## aluminum nitride (AlN), complex of Zr on the Al site and Hf on the Al site
HSE06 results
total magnetisation (charge state +2): 0 Bohr magnetons
total magnetisation (charge state +1): 1 Bohr magnetons
total magnetisation (charge state 0): 2 Bohr magnetons
total magnetisation (charge state -1): 1 Bohr magnetons

## hafnium zirconium oxide (HfZrO4) in Pc, monoclinic, complex of Sr on the Hf site and Sr on the Hf site, atomically ordered alloy
HSE06 results
remark: the host may rearrange around Sr_Hf–Sr_Hf(+1); a lower state of Sr_Hf–Sr_Hf(+1) may be missing
total magnetisation (charge state +1): 1 Bohr magnetons